{"compound": "CaPd4P3", "space_group": "P4/mmm", "method": "r2SCAN", "electronic density of states at the Fermi level N(EF) [per eV per atom]": 0.50}
{"compound": "Ta₃CrSe₆", "space_group": "P6₃22", "method": "r2SCAN", "electronic density of states at the Fermi level N(EF) [per eV per atom]": 0.29}
{"compound": "Ga₂La₃Si₃", "space_group": "Cmcm", "method": "r2SCAN", "electronic density of states at the Fermi level N(EF) [per eV per atom]": 0.45}
{"compound": "Ni9Ga2Al", "space_group": "P4/mmm", "method": "r2SCAN", "electronic density of states at the Fermi level N(EF) [per eV per atom]": 0.51}
{"compound": "RbLi2Au2Sb2", "space_group": "R-3m", "method": "r2SCAN+rVV10", "electronic density of states at the Fermi level N(EF) [per eV per atom]": 0.16}
{"compound": "AgRu₂Y₄", "space_group": "R3̄m", "method": "r2SCAN", "electronic density of states at the Fermi level N(EF) [per eV per atom]": 0.51}
{"compound": "Cu5Au", "space_group": "Cmmm", "method": "r2SCAN", "electronic density of states at the Fermi level N(EF) [per eV per atom]": 0.30}
{"compound": "AgNiMg₅", "space_group": "P4/mmm", "method": "r2SCAN", "electronic density of states at the Fermi level N(EF) [per eV per atom]": 0.42}
{"compound": "VRb₆P₄", "space_group": "P6₃mc", "method": "r2SCAN+rVV10", "electronic density of states at the Fermi level N(EF) [per eV per atom]": 0.92}
{"compound": "LaIrPdP2", "space_group": "P4/nmm", "method": "r2SCAN", "electronic density of states at the Fermi level N(EF) [per eV per atom]": 0.34}
{"compound": "Au₅RhSc₆", "space_group": "Cmmm", "method": "r2SCAN", "electronic density of states at the Fermi level N(EF) [per eV per atom]": 0.60}
{"compound": "ordered Hf₀.₇₅Zr₀.₂₅Al₂", "space_group": "P3m1", "method": "r2SCAN", "electronic density of states at the Fermi level N(EF) [per eV per atom]": 0.27}